{"formula": "CuHfGe", "sg": "P6₃/mmc, no. 194", "xc": "DFT-r2SCAN", "minimum optical phonon frequency ω_min at the Γ point (imaginary modes negative) [cm⁻¹]": 67.43}
{"formula": "Mg₁₇Sr₂", "sg": "P6₃/mmc, no. 194", "xc": "DFT-r2SCAN", "formation energy from the elements [eV/atom]": -0.1}
{"formula": "SnAg₂F₆", "sg": "P3̄1m, no. 162", "xc": "DFT-r2SCAN", "remark": "without LO-TO splitting", "maximum zone-center phonon frequency (no LO-TO splitting) [cm⁻¹]": 563}
{"formula": "Sn₂GaBa₂", "sg": "Amm2, no. 38", "case": "119Sn Mössbauer parameters", "xc": "DFT-r2SCAN", "average Mössbauer isomer shift (IS) referenced to CaSnO₃ or SnO₂ [mm/s]": 2.19}
{"formula": "KNaCdO2", "sg": "C2/c", "xc": "r2SCAN shifted to the HSE06 gap", "long-wavelength limit of the optical refractive index n∞": 1.81, "ε∞": 3.28, "refractive index at 589 nm": 1.91, "long-wavelength birefringence": 0.083, "optical anisotropy Δn (589 nm)": 0.073, "photon energy at which the direct absorption coefficient reaches 1 μm⁻¹ [eV]": 2.58}
{"formula": "amorphous La–Al–O (20 at.% La, 20 at.% Al and 60 at.% O)", "case": "substitutional Ta impurity at the La site (Ta_La), site average", "xc": "DFT-r2SCAN", "remark": "the same calculation in HSE06 failed its lab check; a learned potential made the glass", "double donor level (2+/+) above Ev [eV]": 3.19, "donor level (+/0) above Ev [eV]": 3.54, "acceptor ionization energy (0/−) [eV]": 3.81, "transition level (2+/0) above Ev [eV]": 3.36, "transition level (+/−) above Ev [eV]": 3.67}
{"formula": "FeCs₃Se₃", "sg": "Cmce, no. 64", "xc": "r2SCAN+rVV10", "principal component of the electric field gradient at the iron site [×10²¹ V/m²]": 3.23, "(Vxx − Vyy)/Vzz at the Fe site": 0.65}
{"formula": "Al₄Mo₂Gd", "sg": "I4/mmm, no. 139", "xc": "DFT-r2SCAN", "free-carrier plasma frequency [eV]": 3.51, "Fermi-surface rms average of vF [×10⁵ m/s]": 4.09, "ρ0 × λ [×10⁻¹⁶ Ω m²]": 17.7, "ħω_p,min [eV]": 3.28, "ωp,max [eV]": 3.62, "ρ × λ (best axis) [×10⁻¹⁶ Ω m²]": 15.7}
{"formula": "Pt₉NbTi₂", "sg": "P4/mmm, no. 123", "xc": "DFT-r2SCAN", "magnitude of ms(Ti) with SOC [μ_B]": 0.18, "magnitude of ms(Nb) with SOC [μ_B]": 0.18}
{"formula": "(BF3)(PF3)", "sg": "P212121", "case": "(211) surface", "xc": "r2SCAN+rVV10", "E_surf [J/m²]": 0.1}
{"formula": "GaNiMg₄", "sg": "I4/mcm, no. 140", "xc": "DFT-r2SCAN", "wavelength at the reflectance minimum [nm]": 550, "reflectance at the dip minimum [%]": 64}
{"formula": "BiTeBr on ZrS2", "xc": "r2SCAN+rVV10", "E_bind [meV/Å^2]": 10.98, "interfacial distance [Å]": 3.325, "interfacial dipole step ΔV [eV]": -0.059}
{"formula": "amorphous Si₀.₇₆P₀.₂₄O₂.₁₂", "xc": "r2SCAN+rVV10", "remark": "a learned potential made the glass", "mass density [g cm⁻³]": 2.350, "modulus of elasticity in tension [GPa]": 65.097, "average coordination number of the cations": 4.036, "average nearest-neighbor bond length [Å]": 1.603, "formation energy per atom [eV/atom]": -2.784}
{"formula": "LaBiO2Te", "sg": "I4mm", "case": "electrons", "xc": "r2SCAN+SOC", "remark": "The undoped crystal's own electrons and holes change the coefficient by 10 μV/K or more up to 10¹⁹ per cm³ at 900 K, and the second set's often at heavier doping and lower temperature too. Those values hang on the gap, and on giving electrons and holes the same relaxation time. r2SCAN usually makes a gap too narrow. HSE06 gives these bands a gap of 1.01 eV", "maximum S²σ/τ at 300 K for abs(S) ≥ 100 μV/K [×10¹⁰ W/(m K² s)]": 3.3}
{"formula": "PtSrSi₂", "sg": "R3̄m, no. 166", "xc": "DFT-r2SCAN", "bulk resistivity times mean free path along the axis where the product is largest [×10⁻¹⁶ Ω m²]": 35.3}
{"formula": "C₁₆H₁₂F₅NO₂", "sg": "P2₁, no. 4", "xc": "r2SCAN+rVV10", "energy above the convex hull [meV/atom]": 332, "cohesive energy (E_coh) [eV/atom]": 5.03, "ρ [g cm⁻³]": 1.65}
{"formula": "ordered Zr₀.₂₅Ti₀.₇₅O₂", "sg": "Pm, no. 6", "case": "+2.4% uniaxial deformation along [010], cell otherwise fixed", "xc": "r2SCAN+rVV10", "direction-averaged hole mass mh (harmonic mean) [m_0]": 1.513}
{"formula": "ordered Sr₀.₅Ca₀.₅Si", "sg": "Pmc2₁, no. 26", "xc": "DFT-r2SCAN", "optical reflectivity R at 450 nm [%]": 36, "optical reflectivity R at 550 nm [%]": 46, "optical reflectivity R at 633 nm [%]": 42, "optical reflectivity R at 650 nm [%]": 40}
{"formula": "CdBeSi₂As₄", "sg": "I4̄, no. 82", "xc": "DFT-r2SCAN", "average on-site IFC (Be) [N/m]": 98, "average on-site IFC (Cd) [N/m]": 118, "average on-site IFC (Si) [N/m]": 207, "average on-site IFC (As) [N/m]": 179}
{"formula": "ScHfN", "sg": "P3m1", "case": "(11-20) surface, 4.8 Å film", "xc": "rMS-RPBEl", "WF [eV]": 2.9}
{"formula": "ordered Mg₀.₁₂₅Zn₀.₈₇₅O", "sg": "P3m1, no. 156", "xc": "DFT-r2SCAN", "gravimetric heat capacity at constant volume (298 K) [J/(g K)]": 0.517}
{"formula": "RhSnPb", "sg": "Pba2", "case": "2 + 2 superlattice", "xc": "MACE-MPA-0 (machine-learned potential)", "formation energy from the elements [eV/atom]": -0.2}
{"formula": "AlAsSiS", "sg": "P3m1, no. 156", "xc": "PET-OMat-S+D3(BJ) (machine-learned potential)", "V/N [Å^3/atom]": 22}
{"formula": "Sc2Pd4ZnIn", "sg": "R-3m", "xc": "DFT-r2SCAN", "remark": "metallic, and in good metals electrons carry most of the heat", "bulk modulus divided by modulus of rigidity": 3.70, "longitudinal wave velocity [km/s]": 4.56, "sound velocity vT (shear mode) [km/s]": 2.03, "average sound velocity [km/s]": 2.30, "θD [K]": 268, "minimum lattice thermal conductivity [W/(m K)]": 0.74}